[DFT (r2SCAN)] tetragonal IrBa4 (I4_1/amd, #141): total spin mag. moment incl. SO coupling = 0.30 μB per formula unit
[vdW-DF2] infinite-layer NiLaO2 (remark: in its own antiferromagnetic order): magnetic moment per atom = 0.0 μB per atom
[r2SCAN+U] orthorhombic CoSbO4 (Cmmm, #65): ⟨q_Bader⟩(Co) = 1.61 e, ⟨q_Bader⟩(Sb) = 3.11 e, ⟨q_Bader⟩(O) = -1.18 e
[DFT (r2SCAN)] Sn2Ge2STe3 (R3m), +3% biaxial strain in the (0001) plane: ε_zz (z normal to the (0001) plane) = -3.607 %